Calculated properties

DFT-PBEsol predicts that rhombohedral manganese niobium oxide (MnNbO$_3$) [R$\bar{3}$, rhombohedral] has a cell volume (hexagonal axes) of 334.3 Å³, a number of atoms in the cell of 30 and a volume per atom of 11.14 Å³.

DFT (LDA) predicts that rhombohedral sodium phosphide (NaP$_3$) [R$\bar{3}$m, rhombohedral] has a cell volume (hexagonal axes, 12 atoms) of 336.9 Å³ and a volume per atom of 28.08 Å³.

r2SCAN+U predicts that rhombohedral strontium lanthanum iron oxide (SrLaFeO$_3$) [R$\bar{3}$m, rhombohedral] has a cell volume (hexagonal axes) of 640.4 Å³ and a number of formula units Z of 6.

DFT-PBEsol predicts that cubic gallium indium arsenide (GaInAs$_2$) [F$\bar{4}$3m, cubic] has a cell volume (64 atoms) of 1631 Å³.

rVV10 predicts that AgSb2Br12 [P-1] has a cell volume of 460.7 Å³ and a number of atoms in the cell of 15.

optB86b-vdW predicts that 1T-TiS2 [P-3m1] has a cell volume (3 atoms) of 56.49 Å³.

SevenNet-0 (machine-learned potential) gives tetragonal vanadium zinc germanide (VZn$_2$Ge) [P4/mmm, tetragonal] (remark: doubtful: it relaxed to a cell whose proportions differ from the given one's by over 8%) a cell volume of 58.83 Å³ and a number of atoms in the cell of 4.

DFT-r2SCAN predicts that orthorhombic magnesium iridium phosphide (MgIrP) [Pnma, orthorhombic] has a cell volume (12 atoms) of 177.6 Å³.

optB88-vdW predicts that tetragonal As1 Pd2 Ru2 Sb1 [P$\bar{4}$m2, tetragonal] has a cell volume of 108.1 Å³ and a number of formula units Z of 1.

DFT-r2SCAN predicts that Pd14PtIn [Amm2] has a cell volume of 487.7 Å³ and a number of formula units Z of 2.

DFT-r2SCAN gives orthorhombic Mg-Ti compound MgTi$_2$ [Cmcm, orthorhombic] a cell volume (12 atoms) of 226.0 Å³.

DFT-PBEsol gives TiO2 [P3121] a cell volume of 177.5 Å³ and a number of atoms in the cell of 9.

DFT-PBEsol predicts that orthorhombic Mg-Y compound MgY$_2$ [Cmcm, orthorhombic] has a cell volume of 337.1 Å³, a number of atoms in the cell of 12 and a volume per atom of 28.09 Å³.

DFT-PBE predicts that orthorhombic Ca-Ni-Hg compound CaNiHg [Pnma, orthorhombic] has a cell volume of 251.8 Å³ and a number of formula units Z of 4.

DFT-r2SCAN gives orthorhombic lithium scandium selenide (LiScSe$_2$) [Pmmn, orthorhombic] a cell volume (Z = 2) of 166.3 Å³.

r2SCAN+rVV10+SOC gives Na2PbGeSe4 [Cm] a cell volume of 397.4 Å³ and a number of formula units Z of 2.